Cu2Pd3O8 (space group C2/m)
functional: a learned potential, on a structure that the potential relaxed and DFT didn't
volume after relaxation with a machine-learning interatomic potential instead of DFT: 10.85 Å^3/atom
formation energy from a machine-learning potential on its own relaxed structure without DFT relaxation: -0.478 eV atom⁻¹
ML-potential decomposition energy (negative if stable, structure relaxed by the potential and not by DFT): 65 meV atom⁻¹

SrMg2BeO4 (space group P3121)
functional: a learned potential, on a structure that the potential relaxed and DFT didn't
volume after relaxation with a machine-learning interatomic potential instead of DFT: 11.51 Å^3/atom
formation energy from a machine-learning potential on its own relaxed structure without DFT relaxation: -2.922 eV atom⁻¹
ML-potential decomposition energy (negative if stable, structure relaxed by the potential and not by DFT): 197 meV atom⁻¹